DFT results

compound	functional	remark	result
trigonal BaMg₂Bi₂(101̄1) with an orthorhombic Li₂PdO₂(001) overlayer	r²SCAN+rVV10 with HSE06 band edges	-	valence band discontinuity ΔE_v (positive if higher in Li₂PdO₂) -2.99 eV; conduction band discontinuity ΔE_c (positive if higher in Li₂PdO₂) -0.32 eV
cubic K₂PdCl₆(111) with a trigonal CaIr₂P₂(0001) overlayer	r²SCAN+rVV10 with HSE06 band edges	-	valence band discontinuity ΔE_v (positive if higher in CaIr₂P₂) 1.60 eV; conduction band discontinuity ΔE_c (positive if higher in CaIr₂P₂) 0.13 eV
F-43m InP(100) on I-42m Cu2ZnSiTe4(001)	r²SCAN+rVV10 with HSE06 band edges	-	valence band discontinuity ΔE_v (positive if higher in InP) 0.11 eV; conduction band discontinuity ΔE_c (positive if higher in InP) 0.62 eV
F-43m SiC(110) on Fm-3m SrO(100)	r²SCAN+rVV10 with HSE06 band edges	-	valence band discontinuity ΔE_v (positive if higher in SiC) 0.18 eV; conduction band discontinuity ΔE_c (positive if higher in SiC) -2.37 eV
I-42d AgAlTe2(110) on F-43m CdSe(110)	HSE06	not checked against measurements	valence band discontinuity ΔE_v (positive if higher in AgAlTe₂) 0.79 eV; conduction band discontinuity ΔE_c (positive if higher in AgAlTe₂) 1.36 eV
rhombohedral NaErS₂(101̄4) with a rhombohedral AgScO₂(0001) overlayer	r²SCAN+rVV10 with HSE06 band edges	4f levels left out	valence band discontinuity ΔE_v (positive if higher in AgScO₂) 0.79 eV; conduction band discontinuity ΔE_c (positive if higher in AgScO₂) 1.18 eV
F-43m CdSe(110) on R-3m KErTe2(10-14)	r²SCAN+rVV10 with HSE06 band edges	4f levels left out	valence band discontinuity ΔE_v (positive if higher in CdSe) -0.829 eV; conduction band discontinuity ΔE_c (positive if higher in CdSe) -1.08 eV
Pn-3m Cu2O(110) on Fm-3m Cs2SnCl6(110)	r²SCAN+rVV10 with HSE06 band edges	-	valence band discontinuity ΔE_v (positive if higher in Cu₂O) 1.95 eV; conduction band discontinuity ΔE_c (positive if higher in Cu₂O) -0.0217 eV
I-42d ZnSnAs2(110) on F-43m AlAs(110)	r²SCAN+rVV10	not checked against measurements	valence band discontinuity ΔE_v (positive if higher in ZnSnAs₂) 0.62 eV; conduction band discontinuity ΔE_c (positive if higher in ZnSnAs₂) -0.77 eV
R-3m KYS2(10-14) on Fd-3m Ge(110)	r²SCAN+rVV10 with HSE06 band edges	-	valence band discontinuity ΔE_v (positive if higher in KYS₂) -2.18 eV; conduction band discontinuity ΔE_c (positive if higher in KYS₂) 0.402 eV
F-43m BeTe(110) on Pnma GeSe(100)	r²SCAN+rVV10 with HSE06 band edges	-	valence band discontinuity ΔE_v (positive if higher in BeTe) -0.662 eV; conduction band discontinuity ΔE_c (positive if higher in BeTe) 0.390 eV
tetragonal AlInAs₂(100) [zincblende (110)] with a tetragonal Nd₂O₂Te(103) overlayer	r²SCAN+rVV10 with HSE06 band edges	4f levels left out	valence band discontinuity ΔE_v (positive if higher in Nd₂O₂Te) -0.79 eV; conduction band discontinuity ΔE_c (positive if higher in Nd₂O₂Te) -0.02 eV
perovskite YScO₃(001) with a tetragonal AlGaAs₂(100) [zincblende (110)] overlayer	r²SCAN+rVV10 with HSE06 band edges	-	valence band discontinuity ΔE_v (positive if higher in AlGaAs₂) 2.86 eV; conduction band discontinuity ΔE_c (positive if higher in AlGaAs₂) -1.69 eV
monoclinic Bi₂In₄S₉(100) with a tetragonal PbTiO₃(100) overlayer	r²SCAN+rVV10 with HSE06 band edges	-	valence band discontinuity ΔE_v (positive if higher in PbTiO₃) -0.04 eV
cubic ZnS(110) with an orthorhombic BaAu₂P₄(001) overlayer	r²SCAN+rVV10 with HSE06 band edges	-	valence band discontinuity ΔE_v (positive if higher in BaAu₂P₄) 1.14 eV; conduction band discontinuity ΔE_c (positive if higher in BaAu₂P₄) -1.50 eV
P-3m1 SnSe2(0001) on Pc Ag2ZnSiS4(010)	r²SCAN+rVV10 with HSE06 band edges	-	valence band discontinuity ΔE_v (positive if higher in SnSe₂) -0.0376 eV; conduction band discontinuity ΔE_c (positive if higher in SnSe₂) -1.75 eV
X₁-La₂SiO₅(010) with a cubic CaTe(100) overlayer	r²SCAN+rVV10 with HSE06 band edges	-	valence band discontinuity ΔE_v (positive if higher in CaTe) 3.01 eV; conduction band discontinuity ΔE_c (positive if higher in CaTe) -1.21 eV
PbFCl-type NdSF(001) with a tetragonal BiOBr(001) overlayer	r²SCAN+rVV10 with HSE06 band edges	4f levels left out	valence band discontinuity ΔE_v (positive if higher in BiOBr) -1.44 eV; conduction band discontinuity ΔE_c (positive if higher in BiOBr) -0.699 eV
hexagonal CdSe(0001)A with an antifluorite Mg₂Si(111) overlayer	r²SCAN+rVV10 with HSE06 band edges	-	valence band discontinuity ΔE_v (positive if higher in Mg₂Si) 1.44 eV; conduction band discontinuity ΔE_c (positive if higher in Mg₂Si) 0.52 eV
cubic Cs₂TeCl₆(110) with a cubic CdS(110) overlayer	r²SCAN+rVV10 with HSE06 band edges	-	valence band discontinuity ΔE_v (positive if higher in CdS) 0.858 eV; conduction band discontinuity ΔE_c (positive if higher in CdS) -0.221 eV
tetragonal BaTiO₃(100) with a tetragonal AgAlS₂(101) overlayer	r²SCAN+rVV10 with HSE06 band edges	-	valence band discontinuity ΔE_v (positive if higher in AgAlS₂) 2.23 eV; conduction band discontinuity ΔE_c (positive if higher in AgAlS₂) 2.14 eV
tetragonal SnO₂(110) with an orthorhombic Na₂PtO₂(001) overlayer, coincidence cell 3	r²SCAN+rVV10 with HSE06 band edges	-	valence band discontinuity ΔE_v (positive if higher in Na₂PtO₂) 2.87 eV; conduction band discontinuity ΔE_c (positive if higher in Na₂PtO₂) 3.21 eV
Cmcm Ca3VN3(001) on R-3m RbLuO2(10-11)	r²SCAN+rVV10 with HSE06 band edges	-	valence band discontinuity ΔE_v (positive if higher in Ca₃VN₃) 3.22 eV; conduction band discontinuity ΔE_c (positive if higher in Ca₃VN₃) -0.0400 eV
tetragonal CuGaSe₂(110) with an orthorhombic CaTiO₃(001) overlayer	r²SCAN+rVV10 with HSE06 band edges	-	valence band discontinuity ΔE_v (positive if higher in CaTiO₃) -3.14 eV; conduction band discontinuity ΔE_c (positive if higher in CaTiO₃) -0.579 eV